DFT results

r²SCAN run on AlMnGd3S7 (P6_3, #173), at T = 300 K finished: frequency below which heat is carried in 100 nm grains (50%) = 40 cm-1, frequency below which heat is carried in 100 nm grains (90%) = 110 cm-1